DFT results

At the PBEsol level, orthorhombic HgCu2SiSe2Te2 (Aem2) shows an energy relative to the Fmm2 ordering of 24.69 meV/atom.